DFT results

- LiAg3 in Pm-3m, No. 221: DFT-r2SCAN cell volume V 66.05 Å³, number of formula units Z 1, volume per atom 16.51 Å³
- Cr3Si-type Mo3Al: DFT-PBEsol conventional cell volume (8 atoms) 119.1 Å³
- YZrSnC in P63mc: DFT-HSE06 unit cell volume 158.1 Å³, number of atoms in the cell 8
- GeSi7C2 in R3m: SevenNet-0 (machine-learned potential) unit cell volume (hexagonal axes) 486.4 Å³, number of formula units Z 3, volume per atom 16.21 Å³
- Th2ReTcAl2 in Cm: r2SCAN+rVV10 unit-cell volume 237.6 Å³, number of atoms in the cell 12, volume per atom 19.80 Å³
- GeZr3O8 in R-3m: SevenNet-0 (machine-learned potential) cell volume (hexagonal axes, Z = 3) 393.4 Å³, volume per atom 10.93 Å³
- Pt3Cd3Pb2 in Pmm2, No. 25: DFT-PBEsol unit cell volume (Z = 1) 162.1 Å³, volume per atom 20.26 Å³
- CaIrSb in Pnma, No. 62: DFT-r2SCAN volume of the conventional unit cell 259.2 Å³, number of formula units Z 4
- VNbO4 in Cmmm, No. 65: DFT-PBE cell volume (Z = 2) 133.9 Å³
- CaCu5As4 in P-3m1, No. 164: PET-MAD-S 1.6 (machine-learned potential) unit cell volume 173.3 Å³, number of atoms in the cell 10
- Sc2Ni3Cu3 in R32, No. 155: DFT-r2SCAN volume of the unit cell (hexagonal axes, Z = 3) 323.1 Å³
- Pt2NiCuAl6 in Amm2, No. 38: DFT-r2SCAN cell volume 277.9 Å³, number of formula units Z 2
- Tl2O in P63/mmc, No. 194: r2SCAN+rVV10 unit cell volume 134.8 Å³, number of formula units Z 2
- CoSn2 in I4/mcm, No. 140: r2SCAN+rVV10 cell volume V 213.5 Å³, number of atoms in the cell 12
- Ba2CrTaSO5 in I4mm, No. 107: SevenNet-0 (machine-learned potential) (remark: not the ground state) unit-cell volume 303.3 Å³, number of atoms in the cell 20
- TaAl in P213, No. 198: DFT-HSE06 cell volume V 136.5 Å³, number of formula units Z 4
- Ru5Ni3 in Cmmm, No. 65: DFT-r2SCAN unit cell volume 200.3 Å³, number of formula units Z 2
- Sc2PdAu3 in P4mm, No. 99: r2SCAN+SOC unit cell volume (Z = 1) 107.1 Å³, volume per atom 17.85 Å³
- HfPt2Se5Te in Cm, No. 8: HSE06+D3(BJ) unit-cell volume 404.9 Å³, number of formula units Z 2
- La2OSe2 in Cmcm, No. 63: DFT-r2SCAN unit-cell volume 498.5 Å³, number of formula units Z 4
- Ca2Pb7F18 in P42/mnm, No. 136: DFT-r2SCAN cell volume (54 atoms) 885.6 Å³, volume per atom 16.40 Å³
- Fe5Sn in P-3m1: optB88-vdW conventional cell volume (6 atoms) 77.48 Å³, volume per atom 12.91 Å³
- MgBeSe2 in Pna21, No. 33: DFT-r2SCAN conventional cell volume 342.1 Å³, number of formula units Z 4
- Co2MnFeS4 in I-4, No. 82: DFT-r2SCAN conventional cell volume (Z = 2) 302.4 Å³